- cubic Ni6PtFe (space group Fm-3m): r2SCAN meta-GGA (remark: another spin order may be lower) total spin moment 7.81 μB/formula unit